Computed values

- Sc2Ta3C5 in C2/m: r²SCAN net magnetic moment 0.00 μB per formula unit